Ba8 S15 Sn4 [Pca21, No. 29]
functional: PBEsol
calculated band gap: 1.9 eV
measured: band gap = 2.31 eV (orthorhombic)

Au2 La3 Si3 [Cmcm, No. 63]
functional: r2SCAN
permittivity at 633 nm (ε1): 4.4
permittivity at 633 nm (ε2): 17

MgHgZn2S4 [I-42m], Mg vacancy, in the growth that favours it most
functional: r²SCAN with HSE06 band edges
formation energy with Fermi level at valence band top (charge +4): 0.19 eV
formation energy with Fermi level at valence band top (charge +2): 0.35 eV
formation energy with Fermi level at valence band top (charge 0): 1.88 eV
formation energy with Fermi level at valence band top (charge -2): 4.29 eV

As2 Cs2 Zr1 [Ibam, No. 72]
functional: r²SCAN+rVV10
volume: 40 Å³ per atom

In1 Nb3 [P4/mmm, No. 123]
functional: r2SCAN
reflectance (450 nm): 52 %
reflectance (550 nm): 61 %
reflectance (633 nm): 58 %
reflectance (650 nm): 58 %

Ir4 Ni1 Si3 Y2 [P-4m2, No. 115]
functional: r2SCAN
states at Fermi level with spin-orbit coupling: 0.54 per eV per atom
cohesive energy with spin-orbit coupling: 6.22 eV/atom

amorphous aluminum bismuth oxide (Al0.5Bi0.5O1.5)
functional: r²SCAN+rVV10
remark: a learned potential made the glass; this method failed its lab check; its conductivities tend to be low
Allen-Feldman thermal conductivity (100 K): 0.285 W/(m K)
Allen-Feldman thermal conductivity (150 K): 0.400 W/(m K)
Allen-Feldman thermal conductivity (200 K): 0.486 W/(m K)
Allen-Feldman thermal conductivity (250 K): 0.549 W/(m K)
Allen-Feldman thermal conductivity (400 K): 0.649 W/(m K)
Allen-Feldman thermal conductivity (500 K): 0.680 W/(m K)

Ag2 Co1 S4 Sn1 [I-4, No. 82]
functional: PBEsol+DMFT
largest lasting moment of a d shell in the paramagnet: 2.681 μB
largest instantaneous moment of a d shell: 2.761 μB

Na2 O1 Sb2 Ti2 [I4/mmm, No. 139]
functional: r²SCAN+D3
remark: in its own antiferromagnetic order
net magnetic moment: 0.0 μB per atom

Ca2 O8 Ru3 [C2/m, No. 12]
functional: r2SCAN
gap slope with pressure: -13.0 meV/GPa
calculated gap slope with log volume: 1.74 eV
calculated least direct gap slope with log volume: 1.90 eV
log moment slope with log volume: 0.12
hydrostatic bulk modulus: 134 GPa

Cr1 Fe11 Si4 [R-3m, No. 166]
functional: r2SCAN
largest spin moment within a sphere: 2.70 μB

Ba2AgSb2 [C2/m]
functional: r²SCAN+rVV10
permittivity at 633 nm (ε1): 13
permittivity at 633 nm (ε2): 15

NiGeIrO6 [P-31c]
functional: r²SCAN+U
electron mass (in the ab plane): 1.3 m_e
electron mass (along c): 22 m_e

As1 La4 Te3 [Cmmm, No. 65]
functional: r²SCAN+rVV10
absorption of a small sphere in water (400 to 700 nm): 11 μm²/μm³
absorption of a small sphere in water (700 to 1350 nm): 23 μm²/μm³

Cr1 Fe2 Rh3 [Cmmm, No. 65]
functional: r2SCAN
states at the Fermi level per eV per atom of its element (Cr 3d): 1.51
states at the Fermi level per eV per atom of its element (Fe 3d): 0.51
states at the Fermi level per eV per atom of its element (Rh 4d): 0.48

Ca1 S4 Y2 [Fd-3m, No. 227]
functional: r²SCAN+rVV10
mean phonon frequency (Ca): 184 cm-1
mean phonon frequency (Y): 145 cm-1
mean phonon frequency (S): 225 cm-1